Simulation summary

With DFT (r2SCAN), we obtain for an Al_Zr-N_O pair in baddeleyite (zirconium dioxide) (remark: Al_Zr–N_O(+4) has rearranged away from the named sites) a metastable transition level above valence band (+5/+4) of -0.30 eV.
Calculations on a Mg_Ti-Hᵢ pair in anatase titania with hybrid DFT (HSE06) yield a metastable transition level above valence band (0/-1) of 0.87 eV and a metastable transition level below conduction band (0/-1) of 2.77 eV.
Calculations on a C_O-C_O pair in baddeleyite-type hafnia with hybrid DFT (HSE06) (remark: C_O–C_O(+4) has rearranged away from the named sites; a level of C_O–C_O may be missing) yield a metastable transition level above valence band (+5/+4) of 0.75 eV, a metastable transition level below conduction band (+5/+4) of 4.94 eV, a metastable transition level above valence band (+4/+3) of 2.91 eV and a metastable transition level below conduction band (+4/+3) of 2.78 eV.
Calculations on a Ge_Ga-O_N pair in wurtzite gallium(III) nitride (space group P6₃mc) with DFT (r2SCAN) yield a metastable transition level above valence band (+2/+1) of 2.20 eV and a metastable transition level above valence band (+1/0) of 1.84 eV.